Task: estimate the PBEsol+DMFT result for MoMnFeAl (F4̄3m).
Answer: γ 2.672 mJ/(mol K²)

Task: estimate the PBEsol+DMFT result for the (010) surface of Ni2Si (Pmmn) (3.8 Å film).
Answer: γ 12.015 mJ/(mol K²)